Computed values

monoclinic Li2Cu4S3 (No. 12); r²SCAN+SOC; spin splitting ΔE_VB 0.00 meV; valence-band linear Rashba/Dresselhaus spin-splitting coefficient 0.00 eV Å; magnitude of the conduction-band spin splitting 0.00 meV; conduction-band spin-splitting coefficient α 0.00 eV Å
monoclinic C17H16O (No. 4); r²SCAN+SOC; spin splitting ΔE_VB 0.00 meV; magnitude of the conduction-band spin splitting 0.00 meV
orthorhombic Ba3In2WO9 (No. 71); r²SCAN+SOC; spin splitting ΔE_VB 0.00 meV; valence-band linear Rashba/Dresselhaus spin-splitting coefficient 0.00 eV Å; magnitude of the conduction-band spin splitting 0.00 meV; conduction-band spin-splitting coefficient α 0.00 eV Å
orthorhombic HgCl2 (No. 62); r²SCAN+SOC; spin splitting ΔE_VB 0.00 meV; valence-band linear Rashba/Dresselhaus spin-splitting coefficient 0.00 eV Å; magnitude of the conduction-band spin splitting 0.00 meV; conduction-band spin-splitting coefficient α 0.00 eV Å
triclinic RbTaH2Cl8 (No. 2); r²SCAN+SOC; spin splitting ΔE_VB 0.00 meV; valence-band linear Rashba/Dresselhaus spin-splitting coefficient 0.00 eV Å; magnitude of the conduction-band spin splitting 0.00 meV; conduction-band spin-splitting coefficient α 0.00 eV Å
monoclinic Na2Cd3Br8 (No. 12); r²SCAN+SOC; spin splitting ΔE_VB 0.00 meV; valence-band linear Rashba/Dresselhaus spin-splitting coefficient 0.00 eV Å; magnitude of the conduction-band spin splitting 0.00 meV; conduction-band spin-splitting coefficient α 0.00 eV Å
trigonal Y2In2SeS3 (No. 156); r²SCAN+SOC; spin splitting ΔE_VB 0.00 meV; magnitude of the conduction-band spin splitting 38 meV
orthorhombic Ta2Pt3S8 (No. 55); r²SCAN+SOC; spin splitting ΔE_VB 0.00 meV; valence-band linear Rashba/Dresselhaus spin-splitting coefficient 0.00 eV Å; magnitude of the conduction-band spin splitting 0.00 meV; conduction-band spin-splitting coefficient α 0.00 eV Å
monoclinic LaYS3 (No. 11); r²SCAN+SOC; spin splitting ΔE_VB 0.00 meV; valence-band linear Rashba/Dresselhaus spin-splitting coefficient 0.00 eV Å; magnitude of the conduction-band spin splitting 0.00 meV; conduction-band spin-splitting coefficient α 0.00 eV Å
monoclinic Mg2Se3O8 (No. 15); r²SCAN+SOC; spin splitting ΔE_VB 0.00 meV; valence-band linear Rashba/Dresselhaus spin-splitting coefficient 0.00 eV Å; magnitude of the conduction-band spin splitting 0.00 meV; conduction-band spin-splitting coefficient α 0.00 eV Å
trigonal LiTaCl6 (No. 162); r²SCAN+SOC; spin splitting ΔE_VB 0.00 meV; valence-band linear Rashba/Dresselhaus spin-splitting coefficient 0.00 eV Å; magnitude of the conduction-band spin splitting 0.00 meV; conduction-band spin-splitting coefficient α 0.00 eV Å
orthorhombic CsPbBr3; r²SCAN+SOC; spin splitting ΔE_VB 0.00 meV; valence-band linear Rashba/Dresselhaus spin-splitting coefficient 0.00 eV Å; magnitude of the conduction-band spin splitting 0.00 meV; conduction-band spin-splitting coefficient α 0.00 eV Å